Computed values

BaBiO2I [I4mm, no. 107], shear strain of +4.5% between the [100] and [001] directions
functional: r2SCAN-L
elastic strain energy: 2.116 meV per atom
tangential stress: 0.604 GPa

CsPtF6 (cesium platinum fluoride) [R-3m, no. 166], under uniaxial strain of -3% in the [1-100] direction, other dimensions fixed
functional: PET-MAD-S 1.6 (machine-learned potential)
elastic strain energy: 2.117 meV per atom
axial stress under uniaxial loading (tensile positive): -1.309 GPa

KBaP (potassium barium phosphide) [F-43m, no. 216], (110)-plane biaxial strain: -1.2%
functional: LDA
elastic strain energy: 1.491 meV per atom
average in-plane stress (tensile positive): -0.585 GPa

YB6 (yttrium boride) [Pm-3m, no. 221], uniaxial [111] strain of +2%
functional: PET-MAD-S 1.6 (machine-learned potential)
elastic strain energy: 1.534 meV per atom
axial stress under uniaxial loading (tensile positive): 2.454 GPa

AlBNP [Pmm2, no. 25], (010)-plane biaxial strain: -3%
functional: r2SCAN-L
remark: doubtful
elastic strain energy: 15.30 meV per atom

Sr2AlO3H [I4mm, no. 107], (110)-plane biaxial strain: -1.5%
functional: r²SCAN
elastic strain energy: 4.703 meV per atom
average in-plane stress (tensile positive): -4.016 GPa

Ga2Al3As3Sb2 [Imm2, no. 44], biaxially strained by +3% in the (001) plane, cell otherwise fixed
functional: MACE-MPA-0+D3(BJ) (machine-learned potential)
elastic strain energy: 18.71 meV per atom
average in-plane stress (tensile positive): 3.727 GPa

CaMg5As4 (calcium magnesium arsenide) [P-3m1, no. 164], (10-10)-plane biaxial strain: -3%
functional: MACE-MPA-0 (machine-learned potential)
elastic strain energy: 11.28 meV per atom
average in-plane stress (tensile positive): -2.800 GPa

Co-Pt compound Co3Pt2 [P-3m1, no. 164], (0001)-plane biaxial strain: +0.75%
functional: MACE-MPA-0 (machine-learned potential)
elastic strain energy: 1.960 meV per atom
average in-plane stress (tensile positive): 3.103 GPa

TaNbW6 [P4/mmm], +3% biaxial strain in the (001) plane, other dimensions held
functional: PBEsol
elastic strain energy: 54.09 meV per atom
average in-plane stress (tensile positive): 18.02 GPa

RbCuMnTe2 [I-4m2], +2.4% uniaxial strain along [001]
functional: MACE-MPA-0 (machine-learned potential)
elastic strain energy: 1.427 meV per atom
axial stress under uniaxial loading (tensile positive): 0.656 GPa

AgF (silver fluoride), freestanding sheet, in-plane εxx = εyy = +1%
functional: LDA
elastic strain energy: 0.068 meV per atom
average in-plane stress (tensile positive): 0.408 N/m